First-principles data

With r2SCAN, we obtain for the Ag2CuF4(201) surface [Cmmm, no. 65] (top layer F, then Ag2CuF2) a local moment on the copper atoms nearest the surface of 0.74 Bohr magnetons. With r²SCAN+U, we obtain for the (11-2) surface of CuNiO2 [C2/m] (ending in O over CuNi) a local moment on the copper atoms nearest the surface of 0.52 Bohr magnetons and a local moment on the nickel atoms nearest the surface of 1.64 Bohr magnetons. Calculations on the BaMn4O8(001) surface [I4/m, no. 87] (top layer BaMn4O8, then BaMn4O8) with r2SCAN yield a local moment on the manganese atoms nearest the surface of 3.02 Bohr magnetons. With r²SCAN+rVV10, we obtain for the CeTeCl(001) surface [Pnma, no. 62] (top layer Cl, then Ce) a local moment on the cerium atoms nearest the surface of 1.01 Bohr magnetons. Calculations on the MnAlF5(001) surface [Cmcm, no. 63] (top layer half a plane of Mn, then 2 F) with r²SCAN+U yield a local moment on the manganese atoms nearest the surface of 4.09 Bohr magnetons. Calculations on the (001) facet of Sr3Ru2O7 (SRO327) [Ccce, no. 68] (top layer 2 O, then Sr3Ru2O3) with r2SCAN yield a local moment on the ruthenium atoms nearest the surface of 1.10 Bohr magnetons. Calculations on the (10-10) surface of Co2Ga2Sn [P-3m1] (ending in half a plane of Sn over CoGa) with r2SCAN yield a local moment on the cobalt atoms nearest the surface of 1.44 Bohr magnetons. With r²SCAN+U, we obtain for the (101) facet of Ca2MnO4 (dicalcium manganate) [I4/mmm, no. 139] (top layer half a plane of O, then Ca) a local moment on the manganese atoms nearest the surface of 2.43 Bohr magnetons. Calculations on the Co2(TeO3)F2(011) surface [Pnma, no. 62] (top layer O, then Te) with r²SCAN+U yield a local moment on the cobalt atoms nearest the surface of 2.56 Bohr magnetons. With r²SCAN+U, we obtain for the BaSm2CoO5(100) surface [Immm, no. 71] (top layer BaSm2CoO5, then BaSm2CoO5) (remark: 4f moments left out) a local moment on the cobalt atoms nearest the surface of 2.48 Bohr magnetons. Calculations on the EuCu2Sn2(001) surface [C2/m, no. 12] (top layer Sn, then Cu) with r2SCAN yield a local moment on the europium atoms nearest the surface of 6.82 Bohr magnetons. Calculations on the (011) surface of K2OsCOBr5 [Pnma] (ending in O over KBr) with r²SCAN+rVV10 yield a local moment on the osmium atoms nearest the surface of 0.43 Bohr magnetons.